MgSc2O4 (Fd-3m) by r²SCAN → ρ 3.54 g/cm^3, E_hull (compound itself excluded from the hull) 45 meV/atom, energy of cohesion 6.58 eV atom⁻¹
Ba2ZnTeO6 (R-3m), (0001) surface, ending in half a plane of Zn over BaO3, from the bulk band edges by HSE06 → valence band maximum below the vacuum level 4.66 eV
NaRhUSe3 (Cmcm) by r²SCAN → closest Rh–Se contact distance 2.45 Å, closest U–Se contact distance 2.84 Å, closest Na–Se contact distance 3.03 Å
LuPtAs (P63/mmc) by r²SCAN → elastic tensor component C11 231 GPa, elastic tensor component C12 166 GPa, elastic tensor component C13 70.0 GPa, elastic tensor component C33 152 GPa, elastic tensor component C44 48.4 GPa